First-principles data

| compound | symmetry | theory | result |
|---|---|---|---|
| KAgHgBr6 | P1, #1 | r2SCAN+rVV10 | volume of the conventional unit cell (9 atoms) 279.2 Å³ |
| Hf2CoAl3 | P63/mmc, #194 | rSCAN | volume of the unit cell (Z = 2) 192.2 Å³ |
| SrMg2In3Pd2 | Cm, #8 | r²SCAN | cell volume V (16 atoms) 366.3 Å³; volume per atom 22.90 Å³ |
| Ag2Cu2ZnCd | Imm2 | PET-OMAD-S (machine-learned potential) | volume of the unit cell 189.1 Å³; number of formula units Z 2; volume per atom 15.76 Å³ |